Computed values

| compound | space group | system | functional | remark | result |
|---|---|---|---|---|---|
| Cs2Ni3S4 | P63/mmc | Pm on Ni's site | r2SCAN+rVV10 with HSE06 band edges | - | zero phonon line (hole capture at charge 0) 1.40 eV; relaxation energy (hole capture at charge 0) 0.36 eV; mean phonon energy (hole capture at charge 0) 28 meV; lower bound on the Huang Rhys factor (hole capture at charge 0) 12.7; emission peak if radiative (hole capture at charge 0) 1.05 eV |
| monoclinic Cu2SiS3 | Cc | copper-site nickel, crystallographic site 4a located at 0, 0.25, 0.5 | r2SCAN with HSE06 band edges | - | zero phonon line (hole capture at charge -1) 1.67 eV; relaxation energy (hole capture at charge -1) 0.19 eV; mean phonon energy (hole capture at charge -1) 38 meV; lower bound on the Huang Rhys factor (hole capture at charge -1) 5.0; classical barrier to nonradiative capture (hole capture at charge -1) 2.94 eV; emission peak if radiative (hole capture at charge -1) 1.48 eV |
| 3C-SiC | F-43m | silicon-site copper | HSE06 hybrid DFT | - | zero phonon line (hole capture at charge -1) 1.42 eV; relaxation energy (hole capture at charge -1) 0.26 eV; mean phonon energy (hole capture at charge -1) 76 meV; lower bound on the Huang Rhys factor (hole capture at charge -1) 3.4; classical barrier to nonradiative capture (hole capture at charge -1) 1.29 eV; emission peak if radiative (hole capture at charge -1) 1.16 eV |
| M'-type LuTaO4 | - | lutetium-site magnesium | r2SCAN with HSE06 band edges | further charges may be stable | zero phonon line (electron capture at charge 0) 4.87 eV; relaxation energy (electron capture at charge 0) 1.44 eV; mean phonon energy (electron capture at charge 0) 56 meV; lower bound on the Huang Rhys factor (electron capture at charge 0) 25.9; classical barrier to nonradiative capture (electron capture at charge 0) 2.04 eV; emission peak if radiative (electron capture at charge 0) 3.43 eV |
| scheelite-type SrMoO4 | - | strontium self-interstitial | r2SCAN with HSE06 band edges | further charges may be stable | zero phonon line (hole capture at charge +1) 3.62 eV; mean phonon energy (hole capture at charge +1) 73 meV; emission peak if radiative (hole capture at charge +1) 2.73 eV |
| Sc2Mo3O12 | Pbcn | interstitial H | r2SCAN with HSE06 band edges | - | zero phonon line (hole capture at charge 0) 4.16 eV; relaxation energy (hole capture at charge 0) 1.19 eV; mean phonon energy (hole capture at charge 0) 91 meV; lower bound on the Huang Rhys factor (hole capture at charge 0) 13.1; classical barrier to nonradiative capture (hole capture at charge 0) 1.84 eV; emission peak if radiative (hole capture at charge 0) 2.96 eV |
| Cu2GaAlSe2S2 | C2 | vacancy on the selenium sublattice | r2SCAN with HSE06 band edges | - | zero phonon line (hole capture at charge -1) 1.49 eV; relaxation energy (hole capture at charge -1) 0.32 eV; mean phonon energy (hole capture at charge -1) 20 meV; classical barrier to nonradiative capture (hole capture at charge -1) 1.10 eV; emission peak if radiative (hole capture at charge -1) 1.18 eV; emission width at 300 K (hole capture at charge -1) 0.31 eV |
| ZnAlSbTe | R3m | F on Te's site | r2SCAN+rVV10 with HSE06 band edges | - | zero phonon line (hole capture at charge -3) 1.73 eV; relaxation energy (hole capture at charge -3) 0.24 eV; mean phonon energy (hole capture at charge -3) 24 meV; lower bound on the Huang Rhys factor (hole capture at charge -3) 10.2; classical barrier to nonradiative capture (hole capture at charge -3) 2.27 eV; emission peak if radiative (hole capture at charge -3) 1.49 eV |
| K2ThSeS2 | C2/m | thorium-on-potassium antisite defect, 2d site at (0, 0.5, 0.5) | r2SCAN+rVV10 with HSE06 band edges | - | zero phonon line (hole capture at charge +2) 2.43 eV; relaxation energy (hole capture at charge +2) 0.33 eV; mean phonon energy (hole capture at charge +2) 27 meV; lower bound on the Huang Rhys factor (hole capture at charge +2) 12.2; classical barrier to nonradiative capture (hole capture at charge +2) 3.34 eV; emission peak if radiative (hole capture at charge +2) 2.10 eV |
| Na6MgS4 | P63mc | vacancy on the sulfur sublattice, 2b position, fractional coordinates 1/3, 2/3, 0.06 | r2SCAN with HSE06 band edges | further charges may be stable | zero phonon line (hole capture at charge +1) 1.89 eV; relaxation energy (hole capture at charge +1) 0.93 eV; mean phonon energy (hole capture at charge +1) 27 meV; lower bound on the Huang Rhys factor (hole capture at charge +1) 34.9; classical barrier to nonradiative capture (hole capture at charge +1) 0.25 eV; emission peak if radiative (hole capture at charge +1) 0.96 eV |
| Sn7GeO16 | Immm | oxygen-site nitrogen, 8l site at (0, 0.19, 0.38) | r2SCAN with HSE06 band edges | further charges may be stable | zero phonon line (hole capture at charge -1) 2.54 eV; relaxation energy (hole capture at charge -1) 1.02 eV; mean phonon energy (hole capture at charge -1) 57 meV; lower bound on the Huang Rhys factor (hole capture at charge -1) 18.0; classical barrier to nonradiative capture (hole capture at charge -1) 0.57 eV; emission peak if radiative (hole capture at charge -1) 1.52 eV |
| zinc-blende GeSi | - | germanium-site iron | r2SCAN with HSE06 band edges | further charges may be stable | zero phonon line (electron capture at charge 0) 0.62 eV; relaxation energy (electron capture at charge 0) 0.21 eV; mean phonon energy (electron capture at charge 0) 28 meV; lower bound on the Huang Rhys factor (electron capture at charge 0) 7.2; classical barrier to nonradiative capture (electron capture at charge 0) 0.21 eV; emission peak if radiative (electron capture at charge 0) 0.42 eV |
| Ba3ZnPtO6 | R-3c | oxygen-site fluorine | r2SCAN with HSE06 band edges | - | zero phonon line (electron capture at charge +1) 2.19 eV; classical barrier to nonradiative capture (electron capture at charge +1) 0.10 eV |
| ZnTaO3F | P-1 | zinc-site cobalt | r2SCAN with HSE06 band edges | further charges may be stable | zero phonon line (electron capture at charge +1) 3.74 eV; relaxation energy (electron capture at charge +1) 0.92 eV; mean phonon energy (electron capture at charge +1) 85 meV; classical barrier to nonradiative capture (electron capture at charge +1) 2.14 eV; emission peak if radiative (electron capture at charge +1) 2.81 eV; emission width at 300 K (electron capture at charge +1) 0.69 eV |
| MgZn7Se8 | F-43m | Hf on Mg's site | HSE06 hybrid DFT | further charges may be stable | zero phonon line (hole capture at charge +1) 1.74 eV; relaxation energy (hole capture at charge +1) 0.27 eV; mean phonon energy (hole capture at charge +1) 26 meV; lower bound on the Huang Rhys factor (hole capture at charge +1) 10.5; classical barrier to nonradiative capture (hole capture at charge +1) 1.99 eV; emission peak if radiative (hole capture at charge +1) 1.47 eV |
| MgZn3S4 | I-42m | sulfur-site nitrogen | r2SCAN with HSE06 band edges | further charges may be stable | zero phonon line (electron capture at charge 0) 2.85 eV; relaxation energy (electron capture at charge 0) 0.52 eV; mean phonon energy (electron capture at charge 0) 40 meV; lower bound on the Huang Rhys factor (electron capture at charge 0) 13.0; classical barrier to nonradiative capture (electron capture at charge 0) 2.59 eV; emission peak if radiative (electron capture at charge 0) 2.32 eV |
| 2H-WSe2 | P63/mmc | silicon at an interstitial site | r2SCAN+rVV10 with HSE06 band edges | further charges may be stable | zero phonon line (hole capture at charge -1) 0.77 eV; relaxation energy (hole capture at charge -1) 0.51 eV; mean phonon energy (hole capture at charge -1) 9 meV; lower bound on the Huang Rhys factor (hole capture at charge -1) 55.4; classical barrier to nonradiative capture (hole capture at charge -1) 0.03 eV |
| 4H-GaSe | - | selenium-site bromine, crystallographic site 2a located at 0, 0, 0.36 | r2SCAN+rVV10 with HSE06 band edges | - | zero phonon line (hole capture at charge 0) 1.19 eV; relaxation energy (hole capture at charge 0) 0.70 eV; mean phonon energy (hole capture at charge 0) 15 meV; lower bound on the Huang Rhys factor (hole capture at charge 0) 47.1; classical barrier to nonradiative capture (hole capture at charge 0) 0.09 eV; emission peak if radiative (hole capture at charge 0) 0.49 eV |
| Sr2YTaO6 | P21/c | Ta on Y's site | r2SCAN with HSE06 band edges | further charges may be stable | zero phonon line (hole capture at charge +1) 4.50 eV; relaxation energy (hole capture at charge +1) 0.97 eV; mean phonon energy (hole capture at charge +1) 78 meV; lower bound on the Huang Rhys factor (hole capture at charge +1) 12.5; classical barrier to nonradiative capture (hole capture at charge +1) 3.23 eV; emission peak if radiative (hole capture at charge +1) 3.53 eV |
| AlVO4 | C2/m | aluminum self-interstitial | r2SCAN with HSE06 band edges | - | zero phonon line (hole capture at charge +2) 2.16 eV; relaxation energy (hole capture at charge +2) 0.71 eV; mean phonon energy (hole capture at charge +2) 82 meV; lower bound on the Huang Rhys factor (hole capture at charge +2) 8.6; classical barrier to nonradiative capture (hole capture at charge +2) 0.75 eV; emission peak if radiative (hole capture at charge +2) 1.45 eV |
| SrCa3Hf4O12 | Pm | oxygen-site nitrogen, 2c (0.69, 0.31, 0.66) | r2SCAN with HSE06 band edges | further charges may be stable | zero phonon line (electron capture at charge 0) 3.81 eV; relaxation energy (electron capture at charge 0) 1.27 eV; mean phonon energy (electron capture at charge 0) 52 meV; lower bound on the Huang Rhys factor (electron capture at charge 0) 24.5; emission peak if radiative (electron capture at charge 0) 2.54 eV |
| La3ONS2 | C2/m | vacancy on the lanthanum sublattice, 4i position, fractional coordinates 0.2, 0, 0.67 | r2SCAN with HSE06 band edges | - | zero phonon line (electron capture at charge -2) 1.54 eV; relaxation energy (electron capture at charge -2) 0.82 eV; mean phonon energy (electron capture at charge -2) 38 meV; lower bound on the Huang Rhys factor (electron capture at charge -2) 21.6; classical barrier to nonradiative capture (electron capture at charge -2) 0.16 eV; emission peak if radiative (electron capture at charge -2) 0.72 eV |
| Pb3ZrTi2O9 | Cm | vacancy on the zirconium sublattice | r2SCAN with HSE06 band edges | - | zero phonon line (electron capture at charge 0) 2.68 eV; relaxation energy (electron capture at charge 0) 0.85 eV; mean phonon energy (electron capture at charge 0) 109 meV; classical barrier to nonradiative capture (electron capture at charge 0) 0.98 eV; emission peak if radiative (electron capture at charge 0) 1.83 eV; emission width at 300 K (electron capture at charge 0) 0.73 eV |
| wurtzite GaN | P63mc | Ti on Ga's site | r2SCAN with HSE06 band edges | further charges may be stable | zero phonon line (hole capture at charge 0) 2.91 eV; relaxation energy (hole capture at charge 0) 0.56 eV; mean phonon energy (hole capture at charge 0) 79 meV; lower bound on the Huang Rhys factor (hole capture at charge 0) 7.1; classical barrier to nonradiative capture (hole capture at charge 0) 2.46 eV; emission peak if radiative (hole capture at charge 0) 2.35 eV |